ZrPtP (P-6m2) was studied in r2SCAN, for the best-conducting or the mean polarisation (remark: above a zero of ε1 at 1.11 eV that is too damped to count), where its lowest plasmon energy (best-conducting or mean polarization) equals 6.77 eV.
Within r2SCAN+rVV10, for the best-conducting or the mean polarisation, In2Te (I4/mmm) is found to have a lowest plasmon energy (best-conducting or mean polarization) of 12.93 eV.
Na7InS3 (I4/mmm) (wavelength: 633, thickness: 10) was studied in PBEsol, for the best-conducting or the mean polarisation, where its lowest plasmon energy (best-conducting or mean polarization) equals 2.02 eV.
MgHgSn (P4mm) was studied in r2SCAN, for the best-conducting or the mean polarisation, where its lowest plasmon energy (best-conducting or mean polarization) equals 11.20 eV.
Li2Y2S3 (R-3m) (wavelength: 633, thickness: 10) was studied in PBEsol, for the best-conducting or the mean polarisation, where its lowest plasmon energy (best-conducting or mean polarization) equals 2.63 eV.
Within r2SCAN, for the best-conducting or the mean polarisation, Pd2Sb (P63/mmc) is found to have a lowest plasmon energy (best-conducting or mean polarization) of 14.27 eV.
NiPd2Te6 (P-3m1) (wavelength: 633, thickness: 10) was studied in r2SCAN+rVV10, for the best-conducting or the mean polarisation, where its lowest plasmon energy (best-conducting or mean polarization) equals 19.89 eV.
Pt5InP (P4/mmm) (wavelength: 633, thickness: 10) was studied in r2SCAN, for the best-conducting or the mean polarisation, where its lowest plasmon energy (best-conducting or mean polarization) equals 17.41 eV.
TlNbTe2 (P-6m2) (wavelength: 633, thickness: 10) was studied in r2SCAN, for the best-conducting or the mean polarisation, where its lowest plasmon energy (best-conducting or mean polarization) equals 1.17 eV.
Au2Ga2Sb (I4/mmm) was studied in r2SCAN, for the best-conducting or the mean polarisation, where its lowest plasmon energy (best-conducting or mean polarization) equals 12.59 eV.
La2MgCu2 (Cmmm) (wavelength: 633, thickness: 10) was studied in r2SCAN, for the best-conducting or the mean polarisation, where its lowest plasmon energy (best-conducting or mean polarization) equals 11.58 eV.
Within r2SCAN, for the best-conducting or the mean polarisation, Ti5Te4 (I4/m) is found to have a lowest plasmon energy (best-conducting or mean polarization) of 19.09 eV.
MgZnAl (Amm2) was studied in r2SCAN, for the best-conducting or the mean polarisation, where its lowest plasmon energy (best-conducting or mean polarization) equals 13.39 eV.
Mg6PtAl2 (P-62m) was studied in r2SCAN, for the best-conducting or the mean polarisation, where its lowest plasmon energy (best-conducting or mean polarization) equals 12.05 eV.
Cs2PtSn2 (Cmmm) was studied in r2SCAN+rVV10, for the best-conducting or the mean polarisation, where its lowest plasmon energy (best-conducting or mean polarization) equals 1.91 eV.
Y4Pt3 (P4/mmm) was studied in r2SCAN, for the best-conducting or the mean polarisation, where its lowest plasmon energy (best-conducting or mean polarization) equals 11.27 eV.